formula, symmetry, system, method, remark, result
InGa2Al3As6, P3m1, +4.5% biaxial strain in the (0001) plane, DD-r2SCANH, -, calculated band gap 0.89 eV
hexagonal Sn2FeNb6, P-62m, -, DFT-r2SCAN, -, mean Bader basin volume (Nb) 17.0 Å³; mean Bader basin volume (Fe) 15.8 Å³; mean Bader basin volume (Sn) 23.2 Å³
orthorhombic Ga4ScN5, Pmn2_1, NM calculation, DFT-r2SCAN, -, energy of formation -0.91 eV/atom
LaAg2Zn2, I4/mmm, -, DFT-r2SCAN, -, volume 20.8 Å³/atom
orthorhombic Hf3S4, Pnnm, -, DFT-r2SCAN, -, density 8.36 g/cm³; energy above competing phases 54 meV/atom; states at Fermi level 0.18 per eV per atom
perovskite RhBiO3, -, -, r2SCAN with spin–orbit coupling, "The undoped crystal's own electrons and holes change the coefficient by 10 μV/K or more up to 10¹⁹ per cm³ at 600 K and up to 10²⁰ at 900 K, and the second set's often at heavier doping and lower temperature too. Those values, of which some even have their sign reversed, hang on the gap, and on giving electrons and holes the same relaxation time. r2SCAN usually makes a gap too narrow. HSE06 gives these bands a gap of 1.65 eV", "undoped conductivity over relaxation time (c, 300 K) 4.5e-05 ×10¹⁸ per Ω m s; undoped conductivity over relaxation time (c, 600 K) 0.042 ×10¹⁸ per Ω m s; undoped conductivity over relaxation time (c, 900 K) 0.51 ×10¹⁸ per Ω m s"
HfGe2SiO8, I-4m2, -, DFT-PBEsol, -, volume 10.6 Å³/atom
tetragonal Au2SrO4, I4_1/a, lithium at the strontium position (LiSr), r2SCAN with HSE06 band edges, further charges may be stable, transition level above valence band (0/-1) 0.63 eV; transition level below conduction band (0/-1) 2.62 eV